orthorhombic Nb$_3$AlB$_4$ (Pmmm, orthorhombic) by r²SCAN → resistivity × MFP, worst axis 25.3 ×10⁻¹⁶ Ω m²
orthorhombic Sc$_3$Ir$_2$Si$_4$ (Pnma, orthorhombic) by r²SCAN → resistivity × MFP, worst axis 59.4 ×10⁻¹⁶ Ω m²
Fe2Pt2Cu3 (C2/m) by r²SCAN → resistivity × MFP, worst axis 13.0 ×10⁻¹⁶ Ω m², transport spin polarization 59 %
rhombohedral LaY$_2$Co$_9$ (R-3m, rhombohedral) by r²SCAN → resistivity × MFP, worst axis 21.2 ×10⁻¹⁶ Ω m², transport spin polarization 57 %
SrPdCuAl5 (Imm2) by r²SCAN → resistivity × MFP, worst axis 19.0 ×10⁻¹⁶ Ω m²
monoclinic CrPd$_2$Pt$_8$ (C2/m, monoclinic) by r²SCAN → resistivity × MFP, worst axis 14.7 ×10⁻¹⁶ Ω m²
orthorhombic TiNiRuIr (Pmmm, orthorhombic) by r²SCAN → resistivity × MFP, worst axis 9.62 ×10⁻¹⁶ Ω m²
tetragonal Hf$_2$MnCoIr$_2$Al$_2$ (P-4m2, tetragonal) by r²SCAN → resistivity × MFP, worst axis 32.5 ×10⁻¹⁶ Ω m², transport spin polarization 77 %
orthorhombic ScCoIn$_2$ (Cmcm, orthorhombic) by r²SCAN → resistivity × MFP, worst axis 202 ×10⁻¹⁶ Ω m²
hexagonal Mg$_2$Ag$_3$Ge (P6$_3$/mmc, hexagonal) by r²SCAN → resistivity × MFP, worst axis 25.1 ×10⁻¹⁶ Ω m²
hexagonal Ca$_3$CuAl$_3$Ge$_2$ (P-62m, hexagonal) by r²SCAN → resistivity × MFP, worst axis 40.2 ×10⁻¹⁶ Ω m²
orthorhombic BaEuGa$_4$O$_8$ (Imm2, orthorhombic) by r²SCAN → resistivity × MFP, worst axis 182 ×10⁻¹⁶ Ω m², transport spin polarization -34 %